Calculated properties

crystal; symmetry; theory; remark; result; expt.
rhombohedral RbNa₂TmF₆; No. 146; DFT (r2SCAN); 4f levels left out; "energy above the hull (EAH) 58 meV/atom; density 4.27 g/cc"; -
NaBr·2H2O; P21/c; r2SCAN+rVV10; -; "energy above the hull (EAH) 0.0 meV/atom; energy of cohesion 3.46 eV atom⁻¹; density 2.29 g/cc"; density 2.176 g/cm³ (given as specific gravity)
monoclinic KGdCuO₃; No. 12; DFT (r2SCAN); -; "energy above the hull (EAH) 0.0 meV/atom; energy of cohesion 5.11 eV atom⁻¹; density 5.93 g/cc"; -
monoclinic Cs₂La₂CeO₆; No. 12; DFT (r2SCAN); -; "energy above the hull (EAH) 23 meV/atom; energy of cohesion 5.78 eV atom⁻¹; density 5.26 g/cc"; -
monoclinic InCr₅Se₈; No. 12; DFT (r2SCAN); -; "energy above the hull (EAH) 16 meV/atom; energy of cohesion 3.65 eV atom⁻¹; density 5.51 g/cc"; -
monoclinic Na₃UI₂Br₆; No. 12; r2SCAN+U; -; "energy above the hull (EAH) 79 meV/atom; density 4.04 g/cc"; -
Tl2Pu2HfSe6; C2/m; r2SCAN+rVV10; -; "energy above the hull (EAH) 28 meV/atom; energy of cohesion 4.59 eV atom⁻¹; density 7.71 g/cc; formation enthalpy with spin-orbit coupling -1.366 eV atom⁻¹"; -
monoclinic Cs₂K₂Au₂O; No. 12; DFT (r2SCAN); -; "energy above the hull (EAH) 65 meV/atom; energy of cohesion 2.46 eV atom⁻¹; density 5.07 g/cc; formation enthalpy with spin-orbit coupling -0.607 eV atom⁻¹"; -
monoclinic CsCrSnF₆; No. 8; r2SCAN+U; -; "energy above the hull (EAH) 21 meV/atom; density 4.22 g/cc; formation enthalpy with spin-orbit coupling -2.861 eV atom⁻¹"; -
rhombohedral ThMgAsN; No. 166; DFT (r2SCAN); -; "energy above the hull (EAH) 0.0 meV/atom; energy of cohesion 5.31 eV atom⁻¹; density 7.06 g/cc; formation enthalpy with spin-orbit coupling -1.484 eV atom⁻¹"; -
monoclinic BaS₄O₁₃; No. 15; DFT (r2SCAN); -; "energy above the hull (EAH) 0.0 meV/atom; energy of cohesion 4.43 eV atom⁻¹; density 2.99 g/cc"; -
tetragonal Rb₂MgZnF₆; No. 123; DFT (r2SCAN); -; "energy above the hull (EAH) 1 meV/atom; energy of cohesion 4.17 eV atom⁻¹; density 4.57 g/cc"; -